Simulation summary

Cr3RhN (space group Pm-3m, no. 221) by DFT-r2SCAN => mean phonon frequency (Cr) 216 cm-1, mean phonon frequency (Rh) 125 cm-1, mean phonon frequency (N) 617 cm-1
SrZnMnF6 (space group P312, no. 149) by r²SCAN+U => mean phonon frequency (Sr) 135 cm-1, mean phonon frequency (Zn) 190 cm-1, mean phonon frequency (Mn) 207 cm-1, mean phonon frequency (F) 259 cm-1
Ba7Zr(BO3)6 (space group R-3, no. 148) by DFT-r2SCAN => mean phonon frequency (Ba) 98 cm-1, mean phonon frequency (Zr) 231 cm-1, mean phonon frequency (B) 881 cm-1, mean phonon frequency (O) 441 cm-1
EuAl2Se4 (space group Cccm, no. 66) by r²SCAN+rVV10 => mean phonon frequency (Eu) 74 cm-1, mean phonon frequency (Al) 314 cm-1, mean phonon frequency (Se) 144 cm-1
nickel monoboride (space group Pnma, no. 62) by DFT-r2SCAN => mean phonon frequency (Ni) 208 cm-1, mean phonon frequency (B) 555 cm-1
NaMnCrF6 (space group P321) by r²SCAN+U => mean phonon frequency (Na) 199 cm-1, mean phonon frequency (Mn) 199 cm-1, mean phonon frequency (Cr) 340 cm-1, mean phonon frequency (F) 299 cm-1
ZnRuTeO6 (space group P42nm, no. 102) by DFT-r2SCAN => mean phonon frequency (Zn) 189 cm-1, mean phonon frequency (Ru) 264 cm-1, mean phonon frequency (Te) 241 cm-1, mean phonon frequency (O) 461 cm-1
antifluorite rubidium selenide by r²SCAN+rVV10 => mean phonon frequency (Rb) 71 cm-1, mean phonon frequency (Se) 92 cm-1
Cu2HgSnSe3S (space group Cm, no. 8) by DFT-r2SCAN => mean phonon frequency (Cu) 112 cm-1, mean phonon frequency (Hg) 58 cm-1, mean phonon frequency (Sn) 136 cm-1, mean phonon frequency (Se) 150 cm-1, mean phonon frequency (S) 250 cm-1
NaAgF4 (space group I4/mcm, no. 140) by DFT-r2SCAN => mean phonon frequency (Na) 175 cm-1, mean phonon frequency (Ag) 201 cm-1, mean phonon frequency (F) 292 cm-1
SrCoIrO6 (space group P312) by r²SCAN+U => mean phonon frequency 367 cm-1, Debye temperature of the mean phonon frequency 704 K, widest phonon gap 57 cm-1, zero point energy 68.2 meV/atom, isochoric specific heat at 298 K 0.388 J/(g K)
SrTaO3 (space group Pnma, no. 62) by DFT-r2SCAN => mean phonon frequency (Sr) 106 cm-1, mean phonon frequency (Ta) 185 cm-1, mean phonon frequency (O) 414 cm-1